When free carriers (electrons) in monoclinic BiTaF$_8$ (#11) is calculated with HSE06 + spin-orbit coupling, the S at carrier concentration 1e+18 cm⁻³ and T = 900 K is -760 uV/K, the S at carrier concentration 1e+19 cm⁻³ and T = 900 K is -562 uV/K, the S at carrier concentration 1e+20 cm⁻³ and T = 900 K is -364 uV/K and the S at carrier concentration 1e+21 cm⁻³ and T = 900 K is -167 uV/K.
We ran HSE06 + spin-orbit coupling on p-type conduction in scheelite SrWO$_4$ and found that its S at carrier concentration 1e+18 cm⁻³ and T = 900 K is 854 uV/K, its S at carrier concentration 1e+19 cm⁻³ and T = 900 K is 656 uV/K, its S at carrier concentration 1e+20 cm⁻³ and T = 900 K is 457 uV/K and its S at carrier concentration 1e+21 cm⁻³ and T = 900 K is 262 uV/K.
We ran r2SCAN + spin-orbit coupling on p-type conduction in tetragonal ZnBe$_3$O$_4$ (#121) and found that its S at carrier concentration 1e+18 cm⁻³ and T = 900 K is 871 uV/K, its S at carrier concentration 1e+19 cm⁻³ and T = 900 K is 672 uV/K, its S at carrier concentration 1e+20 cm⁻³ and T = 900 K is 475 uV/K and its S at carrier concentration 1e+21 cm⁻³ and T = 900 K is 283 uV/K.
When free carriers (electrons) in hexagonal YAgO$_2$ (#194) is calculated with r2SCAN + spin-orbit coupling, the S at carrier concentration 1e+18 cm⁻³ and T = 900 K is -589 uV/K, the S at carrier concentration 1e+19 cm⁻³ and T = 900 K is -392 uV/K and the S at carrier concentration 1e+20 cm⁻³ and T = 900 K is -202 uV/K.